Ca2PtSb2 (space group C2/m) was studied in r²SCAN+rVV10, where its number of 5d electrons per platinum atom in filled states equals 9.3, its DOS-weighted average of E − EF over occupied Pt 5d states equals -3.55 eV, its number of 5s electrons per antimony atom in filled states equals 1.7, its DOS-weighted average of E − EF over occupied Sb 5s states equals -9.82 eV, its number of 5p electrons per antimony atom in filled states equals 4.1 and its DOS-weighted average of E − EF over occupied Sb 5p states equals -3.16 eV. Y2RuZn2 (space group Immm) was studied in r²SCAN, where its zz component of the Zn electric-field-gradient tensor in its principal axis system equals 7.46 ×10²¹ V/m², its electric field gradient asymmetry η at the zinc nucleus equals 0.80, its Zn quadrupolar coupling constant CQ (absolute value) equals 22.0 MHz and its highest-frequency Zn NQR line equals 6.01 MHz. Within r²SCAN, a substitutionally disordered alloy of SrWxMo1−xO4 (x = 0.1) (space group I4_1/a) is found to have an atomic volume of 15 Å³/atom. The Ti 2p core level of Ti3AlN (space group Pm-3m) (reference: titanium, in space group 194) was studied in r²SCAN, where its EB referred to the Fermi level equals 453.92 eV, its core-level shift equals 0.12 eV, its initial-state shift equals 0.19 eV and its screening contribution to the core-level shift equals -0.07 eV. When KCl (Fm-3m) is measured, the formation enthalpy is -436.5 kJ/mol (298 K). rocksalt potassium chloride was studied in revPBE, where its formation energy per atom equals -1.9 eV atom⁻¹. Within a learned potential, amorphous As29Si18S53 is found to have a dens. of 2.449 g/cc, a number density of 33.691 atoms/nm³ and a ⟨CN⟩ of 2.662. Within HSE06, C11H19ClNNbOSi (space group P-1) is found to have a calculated band-gap energy of 4.1 eV. Sr2LaRh4Sb3 (space group P-4m2) was studied in r²SCAN, where its Sr 4d partial density of states at the Fermi level per eV per Sr atom equals 0.37, its La 5d partial density of states at the Fermi level per eV per La atom equals 0.28, its La 4f partial density of states at the Fermi level per eV per La atom equals 0.041, its Rh 4d partial density of states at the Fermi level per eV per Rh atom equals 0.50, its Sb 5s partial density of states at the Fermi level per eV per Sb atom equals 0.024 and its Sb 5p partial density of states at the Fermi level per eV per Sb atom equals 0.39. Within r²SCAN+rVV10, LaY2Sb3 (space group Immm) is found to have an atomic volume of 31 Å³/atom. Holes in IrSb2 (space group P21/c) was studied in r²SCAN with spin–orbit coupling (remark: The undoped crystal's own electrons and holes change the coefficient by 10 μV/K or more up to 10¹⁸ per cm³ at 600 K and up to 10¹⁹ at 900 K, and the second set's often at heavier doping and lower temperature too. Those values hang on the gap, and on giving electrons and holes the same relaxation time. HSE06 gives these bands a gap of 0.81 eV), where its S at carrier concentration 1e+18 cm⁻³ and T = 900 K equals 141 μV/K, its S at carrier concentration 1e+19 cm⁻³ and T = 900 K equals 293 μV/K, its S at carrier concentration 1e+20 cm⁻³ and T = 900 K equals 286 μV/K and its S at carrier concentration 1e+21 cm⁻³ and T = 900 K equals 124 μV/K. A substitutional Si impurity at the Al site (SiAl) in CaAl2O(BO3)2 (space group R-3c) was studied in r²SCAN with HSE06 band edges, where its number of unpaired electrons in the +1 charge state equals 0.00, its number of unpaired electrons in the 0 charge state equals 1 and its number of unpaired electrons in the -1 charge state equals 0.00. Within r²SCAN, Co2NiSb6 (space group P-31m) is found to have a shortest Co–Sb bond length of 2.50 angstrom and a shortest Ni–Sb bond length of 2.58 angstrom. Within r²SCAN, Rh3Zn4 (space group R-3) is found to have an optical dielectric constant (real part, 633 nm) of -2.7 and an imaginary dielectric function ε2(633 nm) of 22. Within the study of a defect in HSE06 (on r²SCAN's structures), a N vacancy (VN) in Al35N36H3 (space group P3m1) is found to have an EC − ED (HSE06) of 1.36 eV, an acceptor transition level of the defect above the valence band maximum (HSE06) of 3.77 eV and a distance of the deepest anion-vacancy transition level from the closest band edge in HSE06 of 1.36 eV. NdCd(100) grown on hexagonal GaN(11-20) was studied in r²SCAN+rVV10 (remark: this method failed a lab check: work of separation), where its work of separation equals 3.14 J/m². Within PBEsol, TiCo4Pt3 (space group I4/mmm) (at 9 GPa) is found to have an electron spin polarization in an energy window around EF of -50.73 %.